BaPtRuO6 (P312) (at 600 K) was studied in r2SCAN (remark: metallic, and in good metals electrons carry most of the heat; the lattice part leaves out scattering by electrons, so may be too high), where its κL equals 2.5 W/(m·K), its κL (isotopically pure) equals 2.5 W/(m·K), its lattice thermal conductivity including grain-boundary scattering (100 nm grains) equals 2.2 W/(m·K), its phononic thermal diffusivity equals 0.97 mm²/s, its CV equals 2.56 MJ/(m³ K) and its heat-capacity-weighted anharmonic phonon linewidth as a percentage of frequency equals 3.6.
Within r2SCAN, clinopyroxene magnesium metagermanate (C2/c, monoclinic) (at 600 kelvin) is found to have a lattice thermal conductivity κL in the a direction of 5.3 W/(m·K), a lattice thermal conductivity along [010] of 4.8 W/(m·K) and a phonon thermal conductivity parallel to c of 7.9 W/(m·K).